Computed values

Within r²SCAN, Sc2CoAl4Ge2 (I4/mmm, No. 139) is found to have an a-axis resistivity at 300 K of 18 uOhm cm and a resistivity ρ_c at T = 300 K of 58 uOhm cm. YNiGe (Pnma, No. 62) was studied in r²SCAN, where its a-axis resistivity at 300 K equals 52 uOhm cm, its ρ (I ∥ b) at 300 K equals 27 uOhm cm and its resistivity ρ_c at T = 300 K equals 46 uOhm cm. Within r²SCAN, SmIrIn2 (Cmcm, No. 63) is found to have an a-axis resistivity at 300 K of 34 uOhm cm, a ρ (I ∥ b) at 300 K of 45 uOhm cm and a resistivity ρ_c at T = 300 K of 30 uOhm cm. Ca2PdPt2 (Immm) was studied in r²SCAN, where its a-axis resistivity at 300 K equals 15 uOhm cm, its ρ (I ∥ b) at 300 K equals 15 uOhm cm and its resistivity ρ_c at T = 300 K equals 24 uOhm cm. Within r²SCAN, CaCu2Si2 (I4/mmm) is found to have an a-axis resistivity at 300 K of 9.7 uOhm cm and a resistivity ρ_c at T = 300 K of 6.9 uOhm cm. Within GGA-PBEsol, antiperovskite Mn3RhN (Pm-3m) is found to have an a-axis resistivity at 300 K of 34 uOhm cm and a resistivity ρ_c at T = 300 K of 84 uOhm cm. Zr2Ni3P3 (Pnma, No. 62) was studied in GGA-PBEsol, where its a-axis resistivity at 300 K equals 90 uOhm cm, its ρ (I ∥ b) at 300 K equals 62 uOhm cm and its resistivity ρ_c at T = 300 K equals 89 uOhm cm. Within r²SCAN, Sc4As3S (Cmmm, No. 65) is found to have an a-axis resistivity at 300 K of 17 uOhm cm, a ρ (I ∥ b) at 300 K of 16 uOhm cm and a resistivity ρ_c at T = 300 K of 17 uOhm cm.